According to r2SCAN, InCu2Er (Fm-3m) has a unit cell volume (Z = 4) of 278.9 Å³ and a volume per atom of 17.43 Å³.

At the LDA level, CsInBr3 (P-1) shows a cell volume of 385.5 Å³ and a number of formula units Z of 2.